La6Ir2Te3Se in C2/m by r²SCAN+rVV10 → lanthanum 5d occupation number per atom 2.0, band center ε_5d − EF of occupied La states -2.88 eV, lanthanum 4f occupation number per atom 0.2, band center ε_4f − EF of occupied La states -2.41 eV, iridium 5d occupation number per atom 8.0, band center ε_5d − EF of occupied Ir states -2.71 eV
GaAlS3 in Cmc2_1, nanosheet, 1 layer by r²SCAN → hole effective mass mh* harmonically averaged over directions 2.934 m_0
MgCd2Se3 in Imm2, (010) slab, 6.4 Å film by r²SCAN → surface electron affinity 3.84 eV
BPSe4 in I-4 by PET-OMat-S (machine-learned potential) → elastic stiffness coefficient c44 35.01 GPa, isotropic Poisson ratio (VRH) 0.145, longitudinal wave speed cL in a polycrystal 3.749 km s⁻¹, polycrystalline transverse sound velocity 2.416 km s⁻¹, Debye characteristic temperature from elastic data 273.2 K
Ca2ZnGe2O7 in P-42_1m, n-type conduction by HSE06 + spin-orbit coupling → Seebeck coefficient α for a doping density of 1e+18/cm³ at 600 K -472 μV K⁻¹, Seebeck coefficient α for a doping density of 1e+19/cm³ at 600 K -277 μV K⁻¹, Seebeck coefficient α for a doping density of 1e+20/cm³ at 600 K -109 μV K⁻¹
α-BaV2(P2O7)2 by r²SCAN+U → E_VBM − E_VBM(opposite spin) 0.22 eV, opposite-spin conduction band edge above the CBM 0.01 eV
Hf2S3 in C2/m by r²SCAN → D(EF) with spin-orbit interaction 0.41 per eV per atom, atomization energy per atom with SOC 5.92 eV per atom
K2ZnSiTe4 in I-42m by r²SCAN+rVV10 → potassium 3p occupation number per atom 6.0, occupied K 3p band centre relative to the VBM -13.89 eV, zinc 3d occupation number per atom 10, occupied Zn 3d band centre relative to the VBM -6.48 eV, silicon 3p occupation number per atom 2.5, tellurium 5s occupation number per atom 1.8
amorphous HfSiON (26.9 at.% Hf, 11.5 at.% Si, 30.8 at.% O and 30.8 at.% N) by r²SCAN+rVV10 (remark: a learned potential made the glass; this method failed its lab check; its conductivities tend to be low) → 100 K thermal conductivity by the Allen-Feldman (AF) method 0.341 W/m-K, 150 K thermal conductivity by the Allen-Feldman (AF) method 0.468 W/m-K, 200 K thermal conductivity by the Allen-Feldman (AF) method 0.570 W/m-K, 250 K thermal conductivity by the Allen-Feldman (AF) method 0.649 W/m-K, 400 K thermal conductivity by the Allen-Feldman (AF) method 0.787 W/m-K, 500 K thermal conductivity by the Allen-Feldman (AF) method 0.833 W/m-K
Cs2Cu2NpTe4 in C2/m by r²SCAN+rVV10 → dNN(Cu–Te) 2.62 Å, dNN(Np–Te) 3.03 Å, dNN(Cs–Te) 3.73 Å
C16H16ClNO2S2 in Pc by r²SCAN+rVV10 → electron density-of-states effective mass 7.4 m_0, Nc at 300 K 5e+20 per cm³, energy separation to the next conduction band 0.00 eV, mh* 20 m_0, mdh* 13 m_0, effective density of states for holes at T = 300 K 1.2e+21 per cm³
C2H7FeO8P in P21/c by r²SCAN+U+rVV10 → effective density of states for holes at T = 300 K 3.9e+21 per cm³, energy separation to the next valence band of the same spin 0.00 eV, energy spacing ΔE between the α- and β-spin valence-band tops 0.01 eV
V4C2AsP3 in Pm by rVV10 → average distance d_avg from As to the 3 nearest atoms 2.557 Å, average distance d_avg from P to the 3 nearest atoms 2.438 Å
cubic GaAs, O replacing As next to Si replacing As (OAs–SiAs) by HSE06 (remark: the host may rearrange around O_As–Si_As(-2)) → metastable (-/2-) thermodynamic transition level above the valence band edge 1.09 eV, metastable (-/2-) thermodynamic transition level below the conduction band edge 0.26 eV
Sr5Sb3F in I4/mcm, at 300 K by r²SCAN+rVV10 → lattice heat conductivity 0.93 W/m-K, lattice thermal conductivity κl in the absence of isotopic disorder 0.93 W/m-K, polycrystalline lattice thermal conductivity (100 nm grain size) 0.80 W/m-K, phonon thermal diffusivity Dph 0.75 mm²/s, constant-volume heat capacity 1.24 MJ/(m³ K), heat-capacity-weighted anharmonic phonon linewidth as a percentage of frequency 2.6
GdPb3 in Pm-3m by r²SCAN → Gd spin moment magnitude (with SOC) 7.16 Bohr magnetons
ScZrFe2 in P4/mmm by r²SCAN → average Bader volume per Sc atom 11.8 Å³, average Bader volume per Zr atom 14.9 Å³, average Bader volume per Fe atom 20.8 Å³
Mn2C in P-31m by r²SCAN + spin-orbit coupling → magnetocrystalline anisotropy coefficient 0.88 MJ/m³, E_MAE 0.086 meV per magnetic atom, magnetic hardness parameter κ 0.53, upper limit of the energy product 772 kJ/m³, net spin magnetization 1.97 T
TaCoB in Pmmn by r²SCAN (remark: metallic, and in good metals electrons carry most of the heat) → Pugh's ratio B/G 1.56, speed of sound (longitudinal) 6.41 km s⁻¹, shear wave velocity 3.77 km s⁻¹, vm 4.18 km s⁻¹, θD 562 K, minimum lattice thermal conductivity κ_min 1.6 W/m-K
Rb2ZnSnTe4 in I-42m by r²SCAN+rVV10 shifted to the HSE06 gap → ordinary refractive index at 589 nm 2.93, refractive index at 589 nm for light polarized along c 3.40
CuIr3 in Cmmm by r²SCAN → bulk resistivity at room temperature 22.9 μΩ·cm
BaZnGe in P6_3/mmc by r²SCAN → Ge NQCC (absolute value) 14.8 MHz, highest NQR transition frequency for Ge 2.47 MHz
Pt2Ni3Ge4 in P3m1 by MACE-MPA-0 (machine-learned potential) → frequency of the lowest Γ-point optical mode (negative values denote imaginary frequencies) 47.86 cm⁻¹
GaGeS in R-3m by r²SCAN+rVV10 → mh* (ab plane) 0.26 m_0
C12H8N4S in C2/c by r²SCAN+rVV10 → ΔEf 0.09 eV per atom
SiPN3 in P2_1, at 300 K by r²SCAN → median mean free path Λ of thermal energy carriers 270 nm, median group speed of heat-conducting phonon modes 5.9 km s⁻¹, median relaxation time τ of the heat carriers 45 ps
Zr5P2Se4 in R-3m by r²SCAN+rVV10 → bare plasma frequency ωpl 2.21 eV, Fermi velocity vF (rms) 3.71 ×10⁵ m/s, product of electrical resistivity ρ and carrier mean free path λ 47.3 ×10⁻¹⁶ Ω m², minimum unscreened plasma frequency 0.84 eV, ωp,max 2.65 eV, resistivity–mean free path product along the best axis 34.4 ×10⁻¹⁶ Ω m²
BaCaLa2Ir in P4/mmm by r²SCAN → Ca NQCC (absolute value) 6.56 MHz, highest NQR transition frequency for Ca 1.41 MHz
Mg2Zn2SSe3 in P-42_1m by B3PW91 → theoretical band gap 3.37 eV
tetra-auricupride (AuCu), -0.8% uniaxial strain along [001] by EAM (force field) → strain energy per atom 0.068 meV per atom, uniaxial stress (+ tensile, − compressive) -0.182 GPa
YPd8Au2 in C2/m by r²SCAN → imaginary part of the dielectric constant due to interband transitions at 0.5 eV 67, imaginary part of the dielectric constant due to interband transitions at 0.75 eV 53, imaginary part of the dielectric constant due to interband transitions at 1 eV 43, imaginary part of the dielectric constant due to interband transitions at 1.25 eV 34, imaginary part of the dielectric constant due to interband transitions at 1.5 eV 29, imaginary part of the dielectric constant due to interband transitions at 2 eV 21
SrPrIO6 in P-31c by r²SCAN → me* 0.72 m_0